Computed values

With r²SCAN+U, we obtain for Rb2VOF4 (Pna2_1, no. 33) a unit cell volume of 525.8 Å³ and a number of atoms in the cell of 32.
With r²SCAN, we obtain for barium iron fluoride (BaFeF5) (P2_1, no. 4) a volume of the conventional unit cell (Z = 2) of 197.3 Å³.
Calculations on zinc tantalum nitride (Zn2TaN3) (R-3m, no. 166) with HSE yield a cell volume (hexagonal axes, Z = 3) of 209.2 Å³.
Calculations on Sr4Mg3MnF16 (Cm) with PBE+U yield a cell volume V of 686.4 Å³ and a number of formula units Z of 2.